Calculated properties

Task: estimate the PET-MAD-S 1.6+D3(BJ) (machine-learned potential) result for Al2N3Y (P-3m1, #164).
Answer: volume of the unit cell 149.3 Å³, number of formula units Z 2 and volume per atom 12.45 Å³

Task: estimate the r2SCAN result for La3Y2Ga3O12 (Ia-3d).
Answer: volume of the unit cell (Z = 8) 2261 Å³

Q: What does HSE06 give for Cu3AgIn (Cm)?
A: The volume of the unit cell is 150.5 Å³, the number of formula units Z is 2 and the volume per atom is 15.05 Å³.

Q: What does PBE give for Sb2Sn2Sr (P-3m1, #164)?
A: The volume of the unit cell is 172.5 Å³ and the number of formula units Z is 1.

Task: estimate the PBEsol result for Ca2O6PbZr (P4/mmm, #123).
Answer: volume of the unit cell (10 atoms) 143.8 Å³

Task: estimate the HSE06+D3(BJ) result for Br6MgV2 (C2/m, #12) (remark: not the ground state).
Answer: volume of the unit cell (18 atoms) 446.1 Å³

Task: estimate the PET-OMat-S (machine-learned potential) result for CoMnNi3Pd3 (P4mm, #99).
Answer: volume of the unit cell (8 atoms) 103.5 Å³

Task: estimate the PBEsol result for AlCoF6 (R-3, #148).
Answer: volume of the unit cell (hexagonal axes, 24 atoms) 277.2 Å³ and volume per atom 11.55 Å³

Task: estimate the PBEsol result for Cd3S5Zn2 (R3m, #160).
Answer: volume of the unit cell (hexagonal axes) 672.7 Å³ and number of formula units Z 3

Task: estimate the HSE06 result for AuNbTa4 (Amm2, #38).
Answer: volume of the unit cell (12 atoms) 212.5 Å³

Q: What does PBEsol give for GeMo6Sn (P4/mmm, #123)?
A: The volume of the unit cell is 125.2 Å³ and the number of formula units Z is 1.

Q: What does r2SCAN+U give for Mn3Fe5O12 (R-3)?
A: The volume of the unit cell (hexagonal axes, 120 atoms) is 1265 Å³.

Task: estimate the MACE-MPA-0 (machine-learned potential) result for L12 MnPt3 (Pm-3m).
Answer: volume of the unit cell 60.66 Å³, number of atoms in the cell 4 and volume per atom 15.17 Å³

Task: estimate the r2SCAN result for Hf4PdTi (P4/mmm, #123).
Answer: volume of the unit cell 120.8 Å³ and number of atoms in the cell 6

Q: What does HSE06 give for GeTiZn2 (C2/m, #12)?
A: The volume of the unit cell (Z = 2) is 118.9 Å³.

Q: What does PBEsol give for MoReS2Te2 (Imm2, #44)?
A: The volume of the unit cell (24 atoms) is 511.6 Å³.

Q: What does r2SCAN give for BeCdS2Se3TeZn4 (P1, #1)?
A: The volume of the unit cell is 268.7 Å³ and the number of atoms in the cell is 12.

Q: What does r2SCAN+rVV10 give for C9H5ClN2O2 (P-1, #2)?
A: The volume of the unit cell (38 atoms) is 386.5 Å³.

Q: What does LDA give for palladium diphosphide (PdP2) (C2/c, #15)?
A: The volume of the unit cell is 192.7 Å³, the number of atoms in the cell is 12 and the volume per atom is 16.05 Å³.

Task: estimate the PBEsol result for InMn3N (Pm-3m, #221).
Answer: volume of the unit cell (5 atoms) 55.77 Å³ and volume per atom 11.15 Å³

Task: estimate the PBEsol result for Hg7KRb (P3m1, #156).
Answer: volume of the unit cell (9 atoms) 254.7 Å³

Q: What does MACE-MPA-0 (machine-learned potential) give for Nb8Ru3Zn (P4/mmm)?
A: The volume of the unit cell (12 atoms) is 200.9 Å³.

Task: estimate the r2SCAN result for NbSbTc (F-43m, #216).
Answer: volume of the unit cell 241.2 Å³, number of formula units Z 4 and volume per atom 20.10 Å³

Q: What does LDA give for Cu3Sn (P63/mmc, #194)?
A: The volume of the unit cell is 108.6 Å³, the number of atoms in the cell is 8 and the volume per atom is 13.57 Å³.